First-principles data

tetragonal NaSn (P4/mmm, #123)
functional: DFT (PBEsol)
298.15 K entropy: 89.12 J/(mol K)

D022 TiAl3 (I4/mmm)
functional: PET-OMAD-S (machine-learned potential)
298.15 K entropy: 91.24 J/(mol K)
experiment: standard entropy 94.6 J/(mol K) (γ, 298 K)